Sn₂RbCsBr₆ in R32 by DFT-r2SCAN → conventional cell volume (hexagonal axes) 1159 Å³, number of formula units Z 3
Zn₃MgS₂Te₂ in P3m1 by DFT-r2SCAN → conventional cell volume 197.8 Å³, number of formula units Z 1
Rh₃W in Pm3̄m by DFT-r2SCAN → conventional cell volume (4 atoms) 56.34 Å³
Au₄Hf₃ in I4/mmm by DFT-HSE06 → conventional cell volume 265.3 Å³, number of formula units Z 2, volume per atom 18.95 Å³
BaCl₂ in Pnma by DFT-PBEsol → conventional cell volume 338.5 Å³, number of atoms in the cell 12, volume per atom 28.21 Å³
Ti₂HfN₃ in P2₁/m by SevenNet-l3i5 (machine-learned potential) → conventional cell volume 124.2 Å³, number of formula units Z 2
SnI₂F₂ in I4/mmm by r²SCAN+rVV10 → conventional cell volume (Z = 2) 290.2 Å³
InFeRuNb in F4̄3m by vdW-DF → conventional cell volume 257.3 Å³, number of formula units Z 4
K3BAs2 in C2/c by rev-vdW-DF2 → conventional cell volume 732.0 Å³, number of formula units Z 4
KH in Fm-3m by DFT-PBE → conventional cell volume 184.7 Å³, number of formula units Z 4, volume per atom 23.09 Å³
PdHfSi in Pnma by DFT-PBEsol → conventional cell volume (12 atoms) 188.8 Å³
SnCdO₂Se in P4/mmm by DFT-PBEsol → conventional cell volume 87.28 Å³, number of atoms in the cell 5
KAlO2 in P63/mmc by DFT-r2SCAN → conventional cell volume (8 atoms) 88.99 Å³
NbCsTeO₆ in Ima2 by DFT-r2SCAN → conventional cell volume (36 atoms) 553.7 Å³
Sc₄CS₃ in I4/mmm by N12 → conventional cell volume (16 atoms) 252.4 Å³
CuSe in F4̄3m by r²SCAN+D3(BJ) → conventional cell volume 158.2 Å³, number of atoms in the cell 8, volume per atom 19.77 Å³
ZnPd₂Mn in I4/mmm by DFT-r2SCAN → conventional cell volume (8 atoms) 114.8 Å³
Co₃Pt in Imm2 by DFT-r2SCAN → conventional cell volume 96.47 Å³, number of formula units Z 2, volume per atom 12.06 Å³
Ho2O3 in C2/m by DFT-PBEsol → conventional cell volume 396.3 Å³, number of formula units Z 6
Ti4Rh2Pt2CuAg3Al4 in I-42m by r²SCAN+SOC → conventional cell volume 481.8 Å³, number of formula units Z 2
ScBiO₃ in I4/mcm by MACE-MPA-0 (machine-learned potential) → conventional cell volume 268.3 Å³, number of formula units Z 4
NiFe₇ in Im3̄m by DFT-r2SCAN → conventional cell volume 185.8 Å³, number of atoms in the cell 16
In₂ZnHf in C2/m by SOGGA → conventional cell volume (8 atoms) 152.6 Å³
ZrKO₃ in C2/m by MACE-MPA-0 (machine-learned potential) → conventional cell volume (20 atoms) 303.9 Å³
Mo3Au5 in Pmm2 by DFT-HSE06 → conventional cell volume (Z = 1) 134.6 Å³
SnHgAg₂Te₂S₂ in C2 by r²SCAN+rVV10 → conventional cell volume 451.0 Å³, number of formula units Z 2
H6InGaN2F6 in Cm by DFT-r2SCAN → conventional cell volume 315.9 Å³, number of atoms in the cell 32, volume per atom 9.873 Å³
Sn₂MoNb in P2/c by DFT-r2SCAN → conventional cell volume (Z = 20) 2041 Å³
V₄Ca₄Na₅O₁₇ in I4̄ by r²SCAN+U → conventional cell volume 799.8 Å³, number of formula units Z 2
Al₈NiCoRh₆ in I4/mmm by DFT-PBEsol → conventional cell volume (32 atoms) 407.7 Å³, volume per atom 12.74 Å³
AuPd₅ in P4/mmm by r²SCAN+rVV10 → conventional cell volume 90.74 Å³, number of atoms in the cell 6, volume per atom 15.12 Å³
In₈Ag₃Ca₃ in Immm by DFT-r2SCAN → conventional cell volume (28 atoms) 681.0 Å³, volume per atom 24.32 Å³